First-principles data

| formula | space group | method | remark | result |
|---|---|---|---|---|
| a-(La2O3)0.536(Ta2O5)0.282(ZrO2)0.091(TeO2)0.091 | - | r²SCAN+rVV10 | a learned potential made the glass | average Born effective charge of La 4.23 e; average Born effective charge of O -2.50 e; average Born effective charge of Ta 5.54 e; average Born effective charge of Te 3.88 e; average Born effective charge of Zr 4.98 e |
| Fr2H5Mn | I4mm | r2SCAN meta-GGA | - | atomic volume 24.1 Å3/atom |
| K2O7Pu2 | C2/c | r2SCAN meta-GGA | - | effective valence band density of states (300 K) 1.3e+20 per cm³; ΔE to next VB (same spin) 0.00 eV; energy spacing ΔE between the α- and β-spin valence-band tops 1.00 eV |
| Co3Ni | P63/mmc | r2SCAN meta-GGA | - | rms thermal displacement of Co atoms parallel to c at 298 K 0.061 Å; u_rms,⊥c(Co, 298 K) 0.062 Å; rms thermal displacement of Ni atoms parallel to c at 298 K 0.065 Å; u_rms,⊥c(Ni, 298 K) 0.062 Å |